- Na2CeCl5 (Cmcm): r²SCAN+U average Bader charge of Na 0.89 e, average Bader charge of Ce 2.11 e, average Bader charge of Cl -0.78 e
- Tc₂TiSb (No. 225): r²SCAN+rVV10 net magnetic moment μ 0.00 μB/atom
- BaMoO₆Se (No. 14), point defect V_O, site 4e at 0.11 0.61 0.0: r²SCAN with HSE06 band edges (remark: further charges may be stable; From another starting structure this defect rearranged the whole cell, so a lower form exists, its energies are upper limits, and its levels may be wrong) zero-phonon energy for hole capture at a centre of charge 0 2.45 eV, lattice relaxation energy for hole capture by the 0 charge state 0.98 eV, average phonon energy for hole capture in charge state 0 61 meV, classical hole capture barrier from the configuration coordinate diagram (initial charge 0) 0.55 eV, Eem (radiative h⁺ capture, initial charge 0) 1.47 eV, PL band width W(300 K) for hole capture by the 0 state 0.63 eV
- C2H10N2O6P2Zn2 (P21/c): hybrid DFT (HSE06) calculated Eg^dir 7.15 eV, bandgap calculated with spin–orbit coupling (SOC) 7.09 eV
- Ag₂RhLa₃ (No. 65): DFT (r2SCAN) calculated band-gap energy 0.00 eV
- MoHf₅Si₄ (No. 83): DFT (r2SCAN) V/N 17.2 Å³/atom
- Al₂Mg₂Se₅ (No. 164), point defect Se_Al: r²SCAN+rVV10 with HSE06 band edges (remark: further charges may be stable) zero-phonon line (ZPL) for electron capture at q = 0 1.42 eV, relaxation energy E_rel (electron capture, initial charge 0) 0.65 eV, mean phonon energy ħω for electron capture at q = 0 26 meV, lower bound on the HR factor for electron capture at charge 0 25.4, classical ΔEb for nonradiative electron capture at charge 0 0.23 eV, emission peak energy for radiative electron capture in charge state 0 0.77 eV
- TaN(100) [Fm3̄m]/AgCl(100) [Fm3̄m] junction: r²SCAN+rVV10 d_min (film–substrate) 2.50 Å, interface dipole -1.76 eV
- TiNi₃S₄ (No. 215): DFT (r2SCAN) 3d-projected local density of states at the Fermi level per eV per nickel atom 0.58, 3d-projected local density of states at the Fermi level per eV per titanium atom 0.21, 3p-projected local density of states at the Fermi level per eV per sulfur atom 0.15
- VNb₃Te₈ (No. 166): r²SCAN+rVV10 V/N 27.6 Å³/atom
- amorphous Zn₀.₇Ti₀.₃O₁.₃ on top of 4H-SiC: r²SCAN with hybrid band edges (remark: a learned potential made the glass) ΔEv (barrier for holes from the semiconductor into the insulator) 1.847 eV
- NaPmTe2 (R-3m): r²SCAN+rVV10 average Bader charge of Na 0.86 e, average Bader charge of Pm 1.77 e, average Bader charge of Te -1.31 e
- Zn₂Ag₄Mg₃ (No. 12): DFT (r2SCAN) color coordinate L* 78, CIE a* 0.00, yellowness (b*) -9, C* 9
- Y4O4S3 (Amm2): DFT (r2SCAN) incompressibility 102 GPa
- 3R-MoTe₂ (No. 160): DFT (r2SCAN) rms displacement of Mo along one axis at 0 K 3.4 pm, rms displacement of Mo along one axis at 300 K 7.8 pm, rms displacement of Te along one axis at 0 K 3.5 pm, rms displacement of Te along one axis at 300 K 8.3 pm
- SnRbP₂S₇ (No. 5): r²SCAN+rVV10 shifted to the HSE06 gap refractive index at 589 nm nearly normal to the ab plane 2.56, refractive index along the b axis at 589 nm 2.83, index of refraction at 589 nm along a principal axis tilted 7° from a 2.94
- LaSr₂RbBr₈ (No. 10): r²SCAN+rVV10 energy above the convex hull 99 meV per atom, cohesion energy 3.97 eV per atom, ρ_calc 3.72 g/cm^3
- Bi₂Ge₂S₅ (No. 164): r²SCAN + spin-orbit coupling (remark: The undoped crystal's own electrons and holes change the coefficient by 10 μV/K or more up to 10¹⁹ per cm³ at 600 K and up to 10²⁰ at 900 K, and the second set's often at heavier doping and lower temperature too. Those values hang on the gap, and on giving electrons and holes the same relaxation time. r2SCAN usually makes a gap too narrow. HSE06 gives these bands a gap of 0.62 eV) intrinsic conductivity normalised by the relaxation time τ at 300 K 0.0011 ×10¹⁸ per Ω m s, intrinsic conductivity normalised by the relaxation time τ at 600 K 0.14 ×10¹⁸ per Ω m s, intrinsic conductivity normalised by the relaxation time τ at 900 K 0.85 ×10¹⁸ per Ω m s
- Ga₃RhCa₃ (No. 12): DFT (r2SCAN) Drude plasma energy ħΩ_p 2.83 eV, rms electron group velocity at EF 3.47 ×10⁵ m/s, ρ0λ product 23.0 ×10⁻¹⁶ Ω m², smallest principal plasma frequency 1.87 eV, ωp,max 3.69 eV, resistivity × MFP along the best axis 14.5 ×10⁻¹⁶ Ω m²
- Cs₂TiSnW₂O₁₆As₂ (No. 6): DFT (r2SCAN) V/N 18.3 Å³/atom
- In₂YGeTe₄ (No. 10): r²SCAN+rVV10 average volume of yttrium atoms by Bader partitioning 16.5 Å³, average volume of indium atoms by Bader partitioning 25.1 Å³, average volume of germanium atoms by Bader partitioning 21.2 Å³, average volume of tellurium atoms by Bader partitioning 38.8 Å³
- NiSi2O5 (C2/c): r²SCAN+U ρ_calc 3.35 g/cm^3, decomposition energy (negative if stable) 65 meV per atom
- Al₂GaTi (No. 123): DFT (r2SCAN) number of 3p electrons per aluminum atom in filled states 2.1, occupied Al 3p band center relative to the Fermi level -4.57 eV
- O1-CoO2 (P-3m1): r²SCAN+U+rVV10 shifted to the HSE06 gap calculated absorption onset relative to the band gap 0.59 eV, direct optical absorption onset E_onset at 10 μm⁻¹ 2.82 eV, direct-transition absorption coefficient α(589 nm) 0.00 per μm, theoretical maximum power conversion efficiency of a 0.5 μm thick solar cell from direct absorption 6.4 %
- AuGaSn (F-43m): DFT (r2SCAN) wavelength of the reflectance dip 400 nm, dip reflectance 59 %
- NbTaTi (No. 156): PBEsol+DMFT largest lasting magnetic moment of any d shell in the paramagnetic regime 0.183 μB, instantaneous d-shell moment (maximum over sites) 1.744 μB, quasiparticle mass enhancement 1/Z 1.114
- Mg₆Se₅S (No. 12): DFT (r2SCAN) pressure dependence ∂νi/∂P of the highest-frequency vibration 4.7 cm-1/GPa, Grüneisen parameter γi of the highest-wavenumber mode 0.94, min. Grüneisen γ (modes ≥ 50 cm-1) 0.2, bulk modulus B 68 GPa
- Al₂RuFe (No. 123): DFT (r2SCAN) average Bader charge of Fe -1.09 e, average Bader charge of Ru -2.62 e, average Bader charge of Al 1.86 e
- Nb5Ag (Cmmm): mTASK calculated band-gap energy 0.00 eV
- Zr2NbIn (P4/mmm): DFT (PBEsol) lattice constant a 3.517 Å, c-axis length 6.652 Å, ρ_calc 7.876 g/cm^3, average distance from each atom to its closest neighbor 2.963 Å
- Al₄Zn₂Ba₃ (No. 12): DFT (r2SCAN) Vzz(Zn) -4.85 ×10²¹ V/m², η of the EFG at Zn 0.38, magnitude of CQ(Zn) 14.3 MHz, highest Zn NQR frequency 4.18 MHz
- Mg₂Au₂Y (No. 139): DFT (r2SCAN) formation energy -0.67 eV per atom